Task: estimate the MACE-MPA-0 (machine-learned potential) result for orthorhombic Pd$_{2}$In$_{3}$Pb in No. 42.
Answer: unit-cell volume 524.0 Å³, number of formula units Z 4 and volume per atom 21.84 Å³

Task: estimate the DFT-LDA result for Zn2STe in R3m.
Answer: unit cell volume (hexagonal axes, 24 atoms) 557.2 Å³

Q: What does GGA-PBE give for orthorhombic KTiOSe in No. 25?
A: The conventional cell volume (4 atoms) is 97.30 Å³ and the volume per atom is 24.32 Å³.

Q: What does HSE06 hybrid DFT give for tetragonal In$_{4}$AlSb$_{5}$ in No. 119?
A: The volume of the conventional unit cell is 676.9 Å³ and the number of formula units Z is 2.

Task: estimate the GGA-PBEsol result for tetragonal Sc$_{4}$As$_{2}$PSe in No. 123.
Answer: cell volume 154.2 Å³ and number of formula units Z 1

Task: estimate the r2SCAN+rVV10 result for monoclinic Cu$_{3}$Si$_{2}$Bi$_{3}$ in No. 6.
Answer: cell volume (Z = 6) 1028 Å³

Q: What does PET-OMat-S (machine-learned potential) give for hexagonal Mg$_{2}$Cu$_{3}$P in No. 194?
A: The unit cell volume (Z = 2) is 171.3 Å³.

Task: estimate the PET-MAD-S 1.6 (machine-learned potential) result for delafossite CuLaO$_{2}$.
Answer: unit-cell volume (hexagonal axes, 12 atoms) 215.3 Å³ and volume per atom 17.94 Å³

Q: What does r2SCAN meta-GGA give for tetragonal Pt$_{4}$SeS$_{3}$ in No. 115?
A: The unit cell volume is 155.0 Å³, the number of formula units Z is 1 and the volume per atom is 19.38 Å³.

Task: estimate the GGA-PBE result for WTaC2 in R-3m.
Answer: conventional cell volume (hexagonal axes, 12 atoms) 130.1 Å³

Task: estimate the r2SCAN meta-GGA result for CaGa2Si2 in P-3m1.
Answer: cell volume V (5 atoms) 104.5 Å³

Task: estimate the r2SCAN+rVV10 result for orthorhombic Rb$_{2}$AgVS$_{4}$ in No. 70.
Answer: conventional cell volume 1756 Å³ and number of atoms in the cell 64

Task: estimate the r2SCAN meta-GGA result for monoclinic Mn$_{4}$ScN$_{5}$ in No. 12.
Answer: cell volume V (20 atoms) 192.8 Å³

Q: What does r2SCAN meta-GGA give for NaH3N3C3O3Cl in R3m?
A: The unit-cell volume (hexagonal axes, Z = 3) is 565.6 Å³.

Q: What does GGA-PBEsol give for rhombohedral Zr$_{2}$Ta$_{3}$Cr in No. 166?
A: The volume of the conventional unit cell (hexagonal axes) is 331.6 Å³ and the number of atoms in the cell is 18.

Task: estimate the r2SCAN meta-GGA result for tetragonal Hf$_{4}$Ru$_{5}$Zn in No. 123.
Answer: conventional cell volume (10 atoms) 161.6 Å³

Q: What does GGA-PBEsol give for TaFe6Ga in P4/mmm?
A: The unit-cell volume is 95.67 Å³ and the number of formula units Z is 1.

Task: estimate the r2SCAN meta-GGA result for orthorhombic Ga$_{4}$O$_{4}$TeSe in No. 65.
Answer: unit-cell volume (20 atoms) 284.1 Å³ and volume per atom 14.20 Å³

Task: estimate the r2SCAN+rVV10 result for wurtzite carborundum.
Answer: cell volume 41.24 Å³ and number of formula units Z 2

Task: estimate the PET-OMAD-S (machine-learned potential) result for Al3PAs2 in P3m1.
Answer: cell volume V (Z = 1) 132.3 Å³

Task: estimate the GGA-PBEsol result for orthorhombic SrPb$_{3}$Ti$_{2}$O$_{8}$ in No. 38.
Answer: cell volume V (Z = 2) 383.5 Å³

Task: estimate the PET-OMat-S (machine-learned potential) result for WMoO6 in P21.
Answer: unit cell volume (16 atoms) 226.9 Å³

Task: estimate the GGA-PBE result for cubic MgCdIn$_{4}$O$_{8}$ in No. 216.
Answer: volume of the unit cell 778.7 Å³ and number of formula units Z 4

Task: estimate the LAK result for tetragonal Cr$_{5}$B$_{3}$ in No. 140.
Answer: unit-cell volume 318.1 Å³ and number of atoms in the cell 32

Q: What does GGA-PBEsol give for tetragonal SrBe$_{2}$N$_{2}$ in No. 140?
A: The unit-cell volume (20 atoms) is 233.9 Å³ and the volume per atom is 11.69 Å³.

Task: estimate the MACE-MPA-0 (machine-learned potential) result for cubic TeS$_{3}$ in No. 229.
Answer: unit cell volume (8 atoms) 166.0 Å³ and volume per atom 20.75 Å³

Task: estimate the r2SCAN meta-GGA result for tetragonal W$_{3}$MnSi$_{8}$ in No. 123.
Answer: unit cell volume (12 atoms) 156.7 Å³

Task: estimate the rVV10 result for Tl3AsS4 in Pnma.
Answer: cell volume 905.3 Å³ and number of formula units Z 4

Task: estimate the r2SCAN+U result for tetragonal Ti$_{7}$SnV$_{16}$O$_{32}$ in No. 121.
Answer: cell volume 1250 Å³ and number of atoms in the cell 112

Task: estimate the r2SCAN meta-GGA result for hexagonal platinum monosilicide in No. 194.
Answer: unit cell volume (4 atoms) 63.32 Å³ and volume per atom 15.83 Å³

Task: estimate the r2SCAN+U result for InCrMo2O6 in R3.
Answer: volume of the conventional unit cell (hexagonal axes) 348.9 Å³ and number of atoms in the cell 30

Q: What does r2SCAN+U give for MoCsBr₃ in C2/c?
A: The unit cell volume is 723.0 Å³, the number of atoms in the cell is 20 and the volume per atom is 36.15 Å³.